1. Tl6PuO12 [No. 148]: DFT-r2SCAN absolute local spin moment on Pu including SOC 1.18 Bohr magnetons, total spin magnetic moment with spin-orbit coupling 1.18 μB per formula unit
2. BaMgAsF [No. 129], CB electrons: r2SCAN + SOC maximum PF/τ at 900 K with a Seebeck coefficient of at least 100 μV/K in magnitude 16 ×10¹⁰ W/(m K² s)
3. La5V2O12 [No. 5]: r2SCAN+U rms vibrational amplitude of La in the a direction at 298 K 0.068 Å, root-mean-square displacement of lanthanum atoms along b at 298 K 0.071 Å, u_rms,∥c(La, 298 K) 0.074 Å, rms vibrational amplitude of V in the a direction at 298 K 0.064 Å, root-mean-square displacement of vanadium atoms along b at 298 K 0.072 Å, u_rms,∥c(V, 298 K) 0.088 Å
4. barium tellurite (BaTeO3) [No. 14]: DFT-r2SCAN energy above the convex hull 7 meV atom⁻¹, cohesive energy of the solid 4.66 eV/atom, mass density 5.29 g cm⁻³, E_form (SOC) -2.080 eV/atom
5. SrMgSi [Pnma], +2% uniaxial strain along [100]: DFT-PBEsol average volume per atom 25.0 Å³ per atom
6. Sr2Cu2US5 [C2/m]: DFT-r2SCAN E_VBM − E_VBM(opposite spin) 0.33 eV, E_CBM(opposite spin) − E_CBM 0.41 eV
7. 2H-tungsten diselenide [No. 194], Ga incorporated on the W sublattice: DD-RSH-CAM (remark: further charges may be stable) ZPL (e⁻ capture at q = 0) 0.93 eV, E_rel (e⁻ capture at q = 0) 0.08 eV, Eem (radiative e⁻ capture, initial charge 0) 0.85 eV, luminescence band width at 300 K for capture of an electron by the defect with charge 0 0.15 eV
8. Rb3MnF7 [No. 127]: r2SCAN + SOC orbital moment per Mn atom (M ∥ a) -0.017 Bohr magnetons
9. ordered Cd0.5Mg0.5S0.5Se0.5 [No. 160], (0001)-plane biaxial strain: +1.5%: DFT-r2SCAN average volume per atom 26.2 Å³ per atom
10. CsAg5Te3 [No. 136], Sr incorporated on the Ag sublattice, at (x, y, z) = (0.18, 0.82, 0), Wyckoff 4g: DD-RSH-CAM (+1/0) thermodynamic transition level above the valence band edge 0.67 eV, (+1/0) thermodynamic transition level below the conduction band edge 0.01 eV
11. Ti4PdC2 [No. 63]: DFT-r2SCAN L* (CIELAB colour) 73, CIE 1976 a* coordinate 1, yellowness (b*) -1, colour coordinate C* (CIELAB) 1
12. NpNbO4 [No. 15]: DFT-r2SCAN me* (18° from [001]) 1.3 m0, me* (18° from a*) 4.2 m0, me* along b 7.2 m0
13. ThCr4Al8 [No. 139]: DFT-r2SCAN abs(CQ) for Cr 9.79 MHz, highest pure quadrupole resonance frequency of chromium 5.21 MHz
14. LaCuAs [No. 194]: DFT-r2SCAN principal EFG component Vzz at the La site -0.67 ×10²¹ V/m², asymmetry parameter of the electric field gradient at La 0.00, abs(CQ) for La 3.35 MHz, highest pure quadrupole resonance frequency of lanthanum 0.718 MHz, principal EFG component Vzz at the Cu site 3.39 ×10²¹ V/m², asymmetry parameter of the electric field gradient at Cu 0.00
15. NiCu6Zn [No. 123], (001)-plane biaxial strain: -0.75%: DFT-PBEsol DOS within ~0.2 eV of EF 0.362 states/eV per atom, E(ε) − E(0) 0.641 meV atom⁻¹, ⟨σ∥⟩ (tension positive) -1.183 GPa
16. beta-molybdenum diboride [No. 166], N incorporated on the B sublattice (site 2 of 2), 1 of 16 replaced: OFR2 (remark: doubtful: it includes the strain energy of another functional's geometry) ΔE_sub 3.78 eV